{"formula": "TiC6", "sg": "R-3m", "case": "u: 5.4, j: 0.2, double counting: fixed, bands: pbesol, kelvin: 600", "xc": "PBEsol+DMFT at 600 K with U = 5.4 eV, J = 0.2 eV and a fixed double counting, paramagnetic", "Eg (DMFT, paramagnetic) [eV]": 0.0, "mass enhancement m*/m from DFT+DMFT": 1.75, "Sommerfeld parameter γ per f.u. in dynamical mean-field theory (DMFT) [mJ/(mol K²)]": 16.4, "largest PM-state long-lived site magnetic moment along one axis calculated with DMFT [μB]": 0.58, "maximum DMFT instantaneous local moment √⟨m_z²⟩ [μB]": 1.55}
{"formula": "LaNiGe3", "sg": "Cmmm", "case": "double counting: fixed, bands: r2scan, kelvin: 600", "xc": "r²SCAN+DMFT at 600 K with a fixed double counting, paramagnetic", "Eg (DMFT, paramagnetic) [eV]": 0.0, "mass enhancement m*/m from DFT+DMFT": 1.08, "Sommerfeld parameter γ per f.u. in dynamical mean-field theory (DMFT) [mJ/(mol K²)]": 3.8, "largest PM-state long-lived site magnetic moment along one axis calculated with DMFT [μB]": 0.04, "maximum DMFT instantaneous local moment √⟨m_z²⟩ [μB]": 0.97}
{"formula": "TcFe2P", "sg": "I-4", "case": "double counting: fixed, bands: pbesol, kelvin: 600", "xc": "PBEsol+DMFT at 600 K with a fixed double counting, paramagnetic", "Eg (DMFT, paramagnetic) [eV]": 0.0, "mass enhancement m*/m from DFT+DMFT": 2.46, "Sommerfeld parameter γ per f.u. in dynamical mean-field theory (DMFT) [mJ/(mol K²)]": 34.6, "largest PM-state long-lived site magnetic moment along one axis calculated with DMFT [μB]": 1.16, "maximum DMFT instantaneous local moment √⟨m_z²⟩ [μB]": 2.02}
{"formula": "MnAlB", "sg": "C2/m", "xc": "r²SCAN+DMFT at 600 K with a fixed double counting, paramagnetic", "Eg (DMFT, paramagnetic) [eV]": 0.0, "mass enhancement m*/m from DFT+DMFT": 1.33, "Sommerfeld parameter γ per f.u. in dynamical mean-field theory (DMFT) [mJ/(mol K²)]": 1.5, "maximum DMFT instantaneous local moment √⟨m_z²⟩ [μB]": 1.82, "largest PM-state long-lived site magnetic moment along one axis calculated with DMFT [μB]": 0.14}
{"formula": "Mo3Mn2C", "sg": "R3", "case": "double counting: fixed, bands: r2scan, kelvin: 600", "xc": "r²SCAN+DMFT at 600 K with a fixed double counting, paramagnetic", "Eg (DMFT, paramagnetic) [eV]": 0.0, "largest PM-state long-lived site magnetic moment along one axis calculated with DMFT [μB]": 1.01, "maximum DMFT instantaneous local moment √⟨m_z²⟩ [μB]": 2.33}
{"formula": "K4V7CuAs8", "sg": "C2", "case": "double counting: fixed, bands: pbesol, kelvin: 600", "xc": "PBEsol+DMFT at 600 K with a fixed double counting, paramagnetic", "Eg (DMFT, paramagnetic) [eV]": 0.0, "mass enhancement m*/m from DFT+DMFT": 2.24, "Sommerfeld parameter γ per f.u. in dynamical mean-field theory (DMFT) [mJ/(mol K²)]": 125.6, "largest PM-state long-lived site magnetic moment along one axis calculated with DMFT [μB]": 1.18, "maximum DMFT instantaneous local moment √⟨m_z²⟩ [μB]": 2.18}
{"formula": "NaRh2O4", "sg": "Fd-3m", "case": "double counting: following, bands: r2scan, kelvin: 600", "xc": "r²SCAN+DMFT at 600 K, paramagnetic", "Eg (DMFT, paramagnetic) [eV]": 0.0, "mass enhancement m*/m from DFT+DMFT": 1.24, "Sommerfeld parameter γ per f.u. in dynamical mean-field theory (DMFT) [mJ/(mol K²)]": 28.5, "largest PM-state long-lived site magnetic moment along one axis calculated with DMFT [μB]": 0.23, "maximum DMFT instantaneous local moment √⟨m_z²⟩ [μB]": 1.19}
{"formula": "MgNi2Pd9Te2", "sg": "P4/mmm", "case": "double counting: fixed, bands: pbesol, kelvin: 600", "xc": "PBEsol+DMFT at 600 K with a fixed double counting, paramagnetic", "Eg (DMFT, paramagnetic) [eV]": 0.0, "largest PM-state long-lived site magnetic moment along one axis calculated with DMFT [μB]": 0.78, "maximum DMFT instantaneous local moment √⟨m_z²⟩ [μB]": 1.05}
{"formula": "LiVCoGe", "sg": "F-43m", "case": "j: 0.3, double counting: fixed, bands: pbesol, kelvin: 600", "xc": "PBEsol+DMFT at 600 K with J = 0.3 eV and a fixed double counting, paramagnetic", "Eg (DMFT, paramagnetic) [eV]": 0.0, "mass enhancement m*/m from DFT+DMFT": 1.42, "Sommerfeld parameter γ per f.u. in dynamical mean-field theory (DMFT) [mJ/(mol K²)]": 27.5, "largest PM-state long-lived site magnetic moment along one axis calculated with DMFT [μB]": 0.58, "maximum DMFT instantaneous local moment √⟨m_z²⟩ [μB]": 1.77}
{"formula": "YNiO2", "sg": "C2/m", "case": "double counting: following, bands: r2scan, kelvin: 600", "xc": "r²SCAN+DMFT at 600 K with no U on the anions, paramagnetic", "Eg (DMFT, paramagnetic) [eV]": 1.6, "largest PM-state long-lived site magnetic moment along one axis calculated with DMFT [μB]": 1.03, "maximum DMFT instantaneous local moment √⟨m_z²⟩ [μB]": 1.17}
{"formula": "NaLaV2O6", "sg": "Fm-3m", "case": "double counting: following, bands: r2scan, kelvin: 600", "xc": "r²SCAN+DMFT at 600 K, paramagnetic", "Eg (DMFT, paramagnetic) [eV]": 0.0, "largest PM-state long-lived site magnetic moment along one axis calculated with DMFT [μB]": 0.30, "maximum DMFT instantaneous local moment √⟨m_z²⟩ [μB]": 1.55}
{"formula": "full-Heusler Co2FeSi", "case": "u: 6.2, double counting: fixed, bands: r2scan, kelvin: 600", "xc": "r²SCAN+DMFT at 600 K with U = 6.2 eV and a fixed double counting, paramagnetic", "Eg (DMFT, paramagnetic) [eV]": 0.0, "largest PM-state long-lived site magnetic moment along one axis calculated with DMFT [μB]": 2.47, "maximum DMFT instantaneous local moment √⟨m_z²⟩ [μB]": 2.70}